DFT results

1. orthorhombic magnesium manganese oxide (MgMnO₃) (space group Pnma): r²SCAN+U net moment 0.00 μB/formula unit
2. hexagonal manganese arsenide (Mn₅As₄) (space group P6₃/mcm): r²SCAN net moment 3.79 μB/formula unit
3. cubic molybdenum fluoride (MoF₃) (space group Fd3̄m): r²SCAN+U net moment per formula unit 0.00 μB
4. tetragonal nickel gallium aluminum sulfide (NiGaAlS₄) (space group P4₁22): r²SCAN+rVV10 magnetic moment 0.00 μB per formula unit
5. Sr3Pt17Au5 (space group C2/m): r²SCAN magnetic moment 0.00 μB/formula unit
6. hexagonal neptunium palladium antimonide (NpPd₂Sb) (space group P6₃/mcm): r²SCAN+rVV10 (remark: the magnetic order is undecided) total magnetic moment 1.34 μB per formula unit
7. GdGaO3 (space group C2/m): HSE06 (remark: another spin order may be lower) magnetic moment 7.0 μB per formula unit
8. monoclinic holmium telluride (Ho₂Te₃) (space group C2/m): r²SCAN+D4 (remark: 4f moments left out) net magnetic moment 0.00 μB per formula unit
9. C12H8Br2CuN4 (space group P-1): HSE06+D3(BJ) total spin moment 1.00 μB per formula unit
10. orthorhombic CrSCl (space group Pmmn): HSE12 total magnetization per formula unit 3.0 μ_B
11. triclinic cobalt tantalum oxide (Co₂TaO₅) (space group P1̄): HSE06 total magnetization per formula unit 0.00 μ_B
12. tetragonal SmSb₂O₄Br (space group P4/mmm): r²SCAN (remark: another spin order may be lower) net magnetic moment 5.00 μB/formula unit
13. tetragonal tantalum nickel arsenide (TaNi₇As₂) (space group I4/mmm): r²SCAN total magnetic moment 0.83 μB per formula unit
14. Ca3Ir4Ge4 (space group I-43m): r²SCAN magnetic moment per formula unit 0.00 μB
15. cubic rubidium copper thallium fluoride (Rb₂CuTlF₆) (space group Fm3̄m): PBEsol total magnetic moment 0.28 μB per formula unit
16. cubic CoFe intermetallic (space group Pm3̄m): r²SCAN total spin moment 4.84 μB per formula unit
17. Sr2CuF6 (space group Cmce): r²SCAN+U+rVV10 (remark: the magnetic order is undecided) magnetic moment per formula unit 1.00 μB
18. triclinic MgSb₂(PO₄)₂(OH)₂ (space group P1): r²SCAN net moment per formula unit 0.00 μB
19. orthorhombic MnFe₆Ni intermetallic (space group Pmm2): BEEF-vdW (remark: another spin order may be lower) magnetic moment per formula unit 18.43 μB
20. triclinic Bi₇AlSi₈O₂₈ (space group P1): B3LYP net moment per formula unit 0.00 μB
21. orthorhombic As₂SO₆ (space group P2₁2₁2): r²SCAN+D4 total magnetization per formula unit 0.00 μ_B
22. tetragonal TiSiAs (space group P4/nmm): PBEsol net moment 0.00 μB/formula unit
23. TiAlO3 (space group Pnma): r²SCAN (remark: other calculations of this phase find no net moment) net magnetic moment 1.0 μB/formula unit
24. K2InCr2HfSe8 (space group C2/m): r²SCAN (remark: the magnetic order is undecided) net magnetic moment 5.37 μB/formula unit
25. cubic TaMnPtAl intermetallic (space group F4̄3m): PBE (remark: another spin order may be lower) magnetic moment per formula unit 0.70 μB
26. La2CuBr (space group Fm-3m): r²SCAN net magnetic moment 1.2 μB per formula unit
27. tetragonal MoCrRh₆ intermetallic (space group P4/mmm): r²SCAN magnetic moment 2.28 μB per formula unit
28. orthorhombic calcium rhodium oxide (Ca₂RhO₄) (space group Cmce): optB88-vdW total magnetization per formula unit 0.78 μ_B
29. triclinic tantalum vanadium fluoride (Ta₂VF₁₂) (space group P1̄): r²SCAN+U+rVV10 magnetic moment per formula unit 3.0 μB
30. L12 TiRh₃: r²SCAN magnetic moment 0.00 μB per formula unit
31. tetragonal manganese rhodium antimonide (MnRhSb) (space group P4/nmm): PBE total magnetization per formula unit 3.67 μ_B
32. triclinic magnesium scandium molybdenum oxide (Mg₂ScMoO₆) (space group P1): r²SCAN+U magnetic moment per formula unit 0.00 μB